At the r2SCAN+D3(BJ) level, hydrogen bromide (HBr) (P6₃/mmc) shows a conventional cell volume of 69.78 Å³ and a number of atoms in the cell of 4.
According to PBEsol, In5C3As (P63mc) has a conventional cell volume (18 atoms) of 340.7 Å³ and a volume per atom of 18.93 Å³.
At the PBE level, AuAlSe₂ (P3m1) (remark: doubtful) shows a conventional cell volume of 106.6 Å³, a number of formula units Z of 1 and a volume per atom of 26.65 Å³.
At the r2SCAN+D4 level, In₃GaSb₂As₆ (P3m1) shows a conventional cell volume (12 atoms) of 339.6 Å³.
According to r2SCAN+SOC, ZrNb₂Si₃Ge₃ (C2) has a conventional cell volume of 287.3 Å³ and a number of atoms in the cell of 18.
According to PBE, Cs₆Te₂S (P4₂/mnm) has a conventional cell volume (18 atoms) of 1215 Å³.
At the r2SCAN level, Mg3Se2Te (Cc) shows a conventional cell volume of 686.1 Å³ and a number of atoms in the cell of 24.
According to PBEsol+D3(BJ), NaCaCdAs (F-43m) has a conventional cell volume of 353.9 Å³ and a number of atoms in the cell of 16.
At the PBE level, HfTaSi4 (F222) shows a conventional cell volume of 369.8 Å³, a number of atoms in the cell of 24 and a volume per atom of 15.41 Å³.
At the PBEsol level, Ta₂W₃ (Fmmm) shows a conventional cell volume of 326.9 Å³ and a number of formula units Z of 4.
According to PBE+D3(BJ), AuH₄BiO₄ (P2/m) has a conventional cell volume of 115.0 Å³ and a number of formula units Z of 1.
According to rev-vdW-DF2, Ca₂AgSbTe₄ (Cmmm) has a conventional cell volume of 482.9 Å³, a number of formula units Z of 2 and a volume per atom of 30.18 Å³.